Q: What does DFT-r2SCAN give for Hf3SnS8 (space group R-3m)?
A: The SnS2–HfS2 mixing energy (Fd-3m endmembers as reference) is 43.61 meV/atom.